| compound | space group | system | theory | remark | result |
|---|---|---|---|---|---|
| amorphous O-Sr-Ti (20 at.% Sr and 20 at.% Ti, balance O) | - | Li interstitial defect (Liᵢ) | HSE06 hybrid DFT | this method missed its lab check; a learned potential made the glass; only 2 of 6 sites gave a value | standard deviation over sites of the vertical charge transition level above the VBM, charge 0 to +1 0.37 eV |
| TmAgSe2 | P212121 | interstitial Ag, in the growth that favours it most | r2SCAN with HSE06 band edges | - | formation energy E_f of the defect with charge +1 for a Fermi level at the top of the valence band -0.21 eV; formation energy E_f of the defect with charge 0 for a Fermi level at the top of the valence band 1.80 eV; formation energy E_f of the defect with charge -1 for a Fermi level at the top of the valence band 4.01 eV |